Hf2ON2 (Ibca)
functional: r²SCAN
magnetic moment: 0.00 μB/formula unit

CoMn2ReO6 (R3)
functional: r²SCAN+U
net moment: 0.00 μB/formula unit

Nd2IrP2 (P6_3/mmc)
functional: r²SCAN
remark: 4f moments left out
net magnetic moment per f.u.: 0.00 μ_B

Mn3FeSi4 (R3)
functional: GGA-PBEsol
magnetic moment per formula unit: 2.69 μB